First-principles data

At the r2SCAN+U level, monoclinic CoSr2O4 [#14] shows a conventional cell volume of 417.5 Å³ and a number of formula units Z of 4.

According to AM05, hexagonal copper indium oxide (CuInO2) [#194] has a unit cell volume (Z = 2) of 110.0 Å³ and a volume per atom of 13.74 Å³.

At the PBEsol level, Mg3Ti3In2 [Amm2] shows a volume of the unit cell of 305.5 Å³ and a number of formula units Z of 2.

At the GAM level, orthorhombic Al3Mo3Nb2TaTi3 [#35] shows a volume of the unit cell of 392.7 Å³ and a number of atoms in the cell of 24.